First-principles data

1. scheelite-type zirconium germanate, substitutional Ho impurity at the Zr site (Ho_Zr): r2SCAN with HSE06 band edges (remark: further charges may be stable) unpaired electrons outside 4f shells (charge 0) 1, unpaired electrons outside 4f shells (charge -1) 0.00